Simulation summary

At the r2SCAN meta-GGA level, Pd5Pt5Cu2 (C2/m, monoclinic) shows a total spin moment of 0.00 μB/formula unit.
According to DFT (PBEsol), CsCl-type TaRu has a total magnetic moment per formula unit of 0.00 μB.
At the PBEsol+SOC level, NpAsS (P4/nmm, tetragonal) (remark: another spin order may be lower) shows a magnetic moment per formula unit of 3.05 μB.
At the r²SCAN+rVV10 level, MgHg3Te4 (I-42m, tetragonal) shows a total spin moment of 0.00 μB/formula unit.